First-principles data

Task: estimate the r2SCAN meta-GGA result for ZrAl3C3 in P63/mmc.
Answer: contrast of the reflectance between polarisations at 555 nm 11 points

Task: estimate the r²SCAN with independent particles and HSE06's gap, at long wavelengths result for MgZnScAlS5 in P3m1, no. 156 (gap: HSE06, wavelength: 589, thickness: 500).
Answer: long-wave refractive index by independent particles 2.35 and long-wave birefringence by independent particles 0.009

Q: What does r²SCAN+U shifted to the HSE06 gap give for GaNbVO6 in P42nm?
A: The onset of direct absorption at 1 per μm is 3.15 eV, the calculated onset above band gap is 0.13 eV, the onset of direct absorption at 10 per μm is 4.02 eV, the direct absorption at 589 nm is 0.00 per μm and the efficiency of an ideal solar cell 0.5 μm thick by direct absorption is 2.5 %.

Task: estimate the r2SCAN meta-GGA result for a Cl_i center in Co7Ge in Pmm2, no. 25 (remark: with the framework broken).
Answer: binding energy of one added Cl atom -4.43 eV

Q: What does r²SCAN+rVV10 give for ErMg(110) on AlSb(110)?
A: The shortest distance across is 2.79 Å and the interface dipole is -0.51 eV.

Task: estimate the r²SCAN+rVV10 result for TlNF in P21/c, no. 14.
Answer: field gradient Vzz (Tl) -14.6 ×10²¹ V/m², field gradient's asymmetry (Tl) 0.01, field gradient Vzz (N) -11.4 ×10²¹ V/m², field gradient's asymmetry (N) 0.01, quadrupole coupling size (N) 5.64 MHz and highest NQR line (N) 4.24 MHz

Q: What does HSE06 hybrid DFT give for RbUO3Br in P21/m, no. 11?
A: The calculated band gap is 3.57 eV.

Q: What does r²SCAN+rVV10 give for Ni3Se2(01-12) on MnPt(001)?
A: The work of separation is 2.24 J/m², the shortest distance across is 2.42 Å and the contact potential is 0.389 eV.

Q: What does r2SCAN meta-GGA give for the V_O-Al_Zr complex in HfZrO4 in Pc, no. 7 (ordered alloy)?
A: The transition level above valence band (+2/+1) is 0.14 eV, the transition level above valence band (+1/0) is 3.21 eV, the transition level above valence band (0/-1) is 3.61 eV and the transition level above valence band (-1/-3) is 4.74 eV.

Task: estimate the r2SCAN meta-GGA result for PN2H in P212121, no. 19 (remark: signs depend on the cell's orientation).
Answer: electrons' part of the Pockels coefficient (r41) 1.25 pm/V, electrons' part of the Pockels coefficient (r63) 1.17 pm/V and electrons' part of the Pockels coefficient (r52) 1.11 pm/V

Task: estimate the r²SCAN+U result for Mg9Ni6Ga4O21 in P-1, no. 2 (remark: the magnetic order is undecided).
Answer: largest atomic moment 1.67 μB, magnetisation 0.12 T and lead of parallel spins over the best other order -22 meV per magnetic atom

Q: What does r2SCAN meta-GGA give for SrCo2Al3 in Cmcm, no. 63?
A: The mean Bader basin volume (Sr) is 19.3 Å³, the mean Bader basin volume (Co) is 23.3 Å³ and the mean Bader basin volume (Al) is 13.0 Å³.

Task: estimate the r²SCAN+rVV10 and r²SCAN result for Cd5TeS4 in I-4m2, no. 119.
Answer: elastic constant (C11) 86.4 GPa, elastic constant (C12) 38.6 GPa, elastic constant (C13) 52.4 GPa, elastic constant (C33) 65.0 GPa, elastic constant (C44) 21.0 GPa and elastic constant (C66) 9.4 GPa

Task: estimate the r2SCAN meta-GGA result for ScPt7Si2 in I4/mmm, no. 139.
Answer: absorption of a small sphere in water (400 to 700 nm) 11 μm²/μm³ and absorption of a small sphere in water (700 to 1350 nm) 5.0 μm²/μm³

Q: What does r2SCAN meta-GGA give for CaScGa in Pnma, no. 62?
A: The electrons per atom (filled shells, Sc 3d) is 1.7, the band centre from the valence band top (filled shells, Sc 3d) is -1.03 eV, the electrons per atom (filled shells, Ga 4s) is 1.4, the band centre from the valence band top (filled shells, Ga 4s) is -5.88 eV, the electrons per atom (filled shells, Ga 4p) is 3.4 and the band centre from the valence band top (filled shells, Ga 4p) is -1.16 eV.

Task: estimate the HSE06 hybrid DFT result for SrCaTe4 in P4/nbm, no. 125.
Answer: calculated band gap 0.75 eV

Q: What does r2SCAN meta-GGA give for Ag2InAl in Pmm2, no. 25?
A: The permittivity at 633 nm (ε1) is -21 and the permittivity at 633 nm (ε2) is 22.

Task: estimate the r2SCAN meta-GGA result for TiMnAs2 in P-3m1, no. 164.
Answer: shear modulus 62.8 GPa, Young's modulus 153 GPa, Poisson ratio 0.22, density 6.02 g/cm³, hydrostatic bulk modulus 89.8 GPa and universal anisotropy index 0.40

Q: What does r2SCAN meta-GGA give for the (100) surface plane of CaBi4Nb2O11Te in Pmc21, no. 26?
A: The surface ionization energy is 5.43 eV.

Task: estimate the r²SCAN shifted to the HSE06 gap result for LiBaGaAs2 in C2/m, no. 12.
Answer: refractive index at 589 nm (along b) 3.52, refractive index at 589 nm (nearly perpendicular to the bc plane) 3.55 and refractive index at 589 nm (at 7° from c) 3.80

Task: estimate the r²SCAN with HSE06 band edges result for a Cu_i center in Si5O(PO4)6 in R-3, no. 148 (under the most favorable growth conditions for the defect).
Answer: formation energy with Fermi level in mid gap 2.52 eV

Q: What does r2SCAN meta-GGA give for the (10-1) surface plane of SrNb2O6 in P21/c, no. 14 (top layer O (out of Nb2O), then O, O, O, 2 Nb (out of Nb2O) and O)?
A: The surface energy is 1.04 J/m².

Task: estimate the r2SCAN meta-GGA result for ScCu2As2 in P-3m1, no. 164.
Answer: nearest neighbours (Cu–As) 2.40 Å and nearest neighbours (Sc–As) 2.76 Å

Task: estimate the r2SCAN meta-GGA result for CaMoN2 in P63/mmc, no. 194.
Answer: gap slope with pressure 7.8 meV/GPa, calculated gap slope with log volume -1.83 eV, calculated least direct gap slope with log volume 0.32 eV and hydrostatic bulk modulus 234 GPa

Task: estimate the HSE06 hybrid DFT result for Ni2FeTaO6 in R3.
Answer: calculated least direct gap 3.61 eV and calculated band gap with spin-orbit coupling 3.58 eV

Q: What does HSE06 hybrid DFT give for Cu2MnF8 in I-42m?
A: The calculated band gap is 0.00 eV.

Task: estimate the r2SCAN meta-GGA result for PdAuAgIn in I-4m2, no. 119 ((100)-plane biaxial strain: -3.6%).
Answer: lowest optical phonon at the zone centre (negative if imaginary) 100.2 cm⁻¹

Q: What does r2SCAN meta-GGA give for LaPdGa5 in P4/mmm?
A: The field gradient Vzz (Pd) is -1.37 ×10²¹ V/m², the field gradient's asymmetry (Pd) is 0.00, the quadrupole coupling size (Pd) is 21.9 MHz and the highest NQR line (Pd) is 6.58 MHz.

Q: What does r2SCAN meta-GGA give for La4Rh in I41/amd, no. 141?
A: The field gradient Vzz (La) is 7.58 ×10²¹ V/m², the field gradient's asymmetry (La) is 0.45, the quadrupole coupling size (La) is 37.8 MHz, the highest NQR line (La) is 7.92 MHz, the field gradient Vzz (Rh) is -23.8 ×10²¹ V/m² and the field gradient's asymmetry (Rh) is 0.00.

Task: estimate the r2SCAN meta-GGA result for NbMoB2 in Amm2, no. 38.
Answer: volume 10.8 Å³ per atom

Q: What does GW (G0W0 from HSE06) give for a Tl_In center in Sr3InCrO6 in R-3c, no. 167 (1 out of 4) (remark: not the ground state)?
A: The calculated widest gap near the Fermi level is 3.260 eV and the calculated gap between filled and empty levels is 3.260 eV.

Q: What does r²SCAN+rVV10 give for AlN(11-20) on ZnGa2S4(100)?
A: The work of separation is 0.476 J/m², the shortest distance across is 2.41 Å and the interface dipole is 0.544 eV.